{"compound": "AlAs (aluminium arsenide)", "method": "PET-OMat-S+D3(BJ) (machine-learned potential)", "unit cell volume (8 atoms) [Å³]": 182.3}
{"compound": "SnNa2BeSe4", "space_group": "I-42m, tetragonal", "method": "r²SCAN", "unit cell volume [Å³]": 421.7, "number of formula units Z": 2}
{"compound": "MgZnSe2", "space_group": "R-3m", "method": "r²SCAN", "unit cell volume (hexagonal axes) [Å³]": 236.0, "number of formula units Z": 3, "volume per atom [Å³]": 19.67}
{"compound": "RuCaGe", "space_group": "P4/nmm, tetragonal", "method": "r²SCAN", "unit cell volume (6 atoms) [Å³]": 123.7, "volume per atom [Å³]": 20.62}
{"compound": "ordered PtS0.5Se1.5", "space_group": "Pm, monoclinic", "method": "rev-vdW-DF2", "unit cell volume [Å³]": 119.8, "number of atoms in the cell": 6, "volume per atom [Å³]": 19.97}
{"compound": "SnNi3Se4", "space_group": "C2, monoclinic", "method": "r²SCAN", "unit cell volume [Å³]": 341.1, "number of atoms in the cell": 16}
{"compound": "cubic cadmium monosulfide", "space_group": "F-43m, cubic", "method": "PBE", "unit cell volume [Å³]": 205.6, "number of atoms in the cell": 8, "volume per atom [Å³]": 25.70}
{"compound": "niccolite (nickel monoarsenide)", "method": "PBE", "unit cell volume [Å³]": 58.13, "number of formula units Z": 2, "volume per atom [Å³]": 14.53}
{"compound": "Zn2SeTe", "space_group": "P1", "method": "PBEsol", "unit cell volume [Å³]": 200.6, "number of formula units Z": 2}
{"compound": "AlNbF5", "space_group": "Immm, orthorhombic", "method": "PBEsol", "remark": "doubtful: a missing or small moment may come from starting with too little spin, or none", "unit cell volume [Å³]": 181.5, "number of formula units Z": 2}
{"compound": "Ba2Ag2S3O", "space_group": "Fmmm", "method": "PBEsol", "unit cell volume (32 atoms) [Å³]": 740.5, "volume per atom [Å³]": 23.14}
{"compound": "NiCsO2", "space_group": "Cmce, orthorhombic", "method": "r²SCAN", "unit cell volume [Å³]": 601.0, "number of atoms in the cell": 32, "volume per atom [Å³]": 18.78}